Computed values

| crystal | symmetry | method | interband ε2 (3 eV) | interband ε2 (5 eV) |
|---|---|---|---|---|
| Th$_{2}$CoC | Cmcm | DFT-r2SCAN | 13 | 8.6 |